Q: What does r2SCAN give for Cd2Nb2O7 (space group Fd-3m)?
A: The cell volume V is 1121 Å³ and the number of atoms in the cell is 88.

Q: What does r2SCAN give for Cu2ZnGeTeS3 (space group Cm, #8)?
A: The cell volume V is 327.4 Å³ and the number of atoms in the cell is 16.

Task: estimate the PBEsol result for Ta (space group Im-3m, #229).
Answer: cell volume V 35.35 Å³ and number of atoms in the cell 2

Q: What does r2SCAN give for Ca4In3Ge (space group P4/mmm)?
A: The cell volume V (Z = 1) is 217.0 Å³ and the volume per atom is 27.13 Å³.

Q: What does SevenNet-0 (machine-learned potential) give for MnAg2 (space group C2/m, #12)?
A: The cell volume V (12 atoms) is 203.8 Å³.

Q: What does PBEsol give for MnFe2Al (space group P4/mmm, #123)?
A: The cell volume V is 46.29 Å³ and the number of atoms in the cell is 4.

Q: What does r2SCAN give for LiY2CuSe4 (space group P3m1)?
A: The cell volume V is 193.6 Å³ and the number of formula units Z is 1.

Task: estimate the PET-MAD-S 1.6 (machine-learned potential) result for ScInB2O6 (space group R-3, #148).
Answer: cell volume V (hexagonal axes) 307.3 Å³, number of atoms in the cell 30 and volume per atom 10.24 Å³